PBEsol predicts that the Mn-Co-Ni compound Mn3Co5Ni2 (space group P4/mmm) (remark: not the ground state) has a unit cell volume of 103.4 Å³ and a number of formula units Z of 1.
SevenNet-0 (machine-learned potential) gives LiNbO3-type ZnGeO3 (space group R3c) a volume of the unit cell (hexagonal axes) of 299.4 Å³ and a number of atoms in the cell of 30.
r²SCAN+rVV10 gives Hg4PoTe3 (space group P3121) a volume of the conventional unit cell (Z = 3) of 753.8 Å³.
r²SCAN predicts that the Sc-Ga-Al compound Sc5GaAl2 (space group I4/mcm) has a unit cell volume of 673.3 Å³, a number of formula units Z of 4 and a volume per atom of 21.04 Å³.